First-principles data

| crystal | space group | functional | reflectance (450 nm) [%] | reflectance (550 nm) [%] | reflectance (633 nm) [%] | reflectance (650 nm) [%] |
|---|---|---|---|---|---|---|
| Zn₂CaSr₂ | P4/mbm, No. 127 | r²SCAN | 73 | 71 | 76 | 76 |
| PdRh₆Hf₅ | Immm, No. 71 | r²SCAN | 43 | 44 | 48 | 49 |
| Sc₃Y₅S₈ | R3̄m, No. 166 | r²SCAN | 35 | 73 | 83 | 85 |
| Au₅NiMg₆ | Cmmm, No. 65 | r²SCAN | 82 | 81 | 79 | 79 |